Calculated properties

Within r2SCAN+U, orthorhombic Tl2CuCl3F (space group Immm) is found to have a chlorine 3p occupation number per atom of 5.5, a VBM-referenced center of mass of the occupied Cl 3p partial DOS of -2.03 eV, a fluorine 2p occupation number per atom of 5.7 and a VBM-referenced center of mass of the occupied F 2p partial DOS of -3.62 eV. Within r2SCAN+U, tetragonal Mn2ZrGe4O12 (space group P4/nbm) is found to have a germanium 4p occupation number per atom of 1.0, a VBM-referenced center of mass of the occupied Ge 4p partial DOS of -5.91 eV, an oxygen 2p occupation number per atom of 5.1 and a VBM-referenced center of mass of the occupied O 2p partial DOS of -4.19 eV.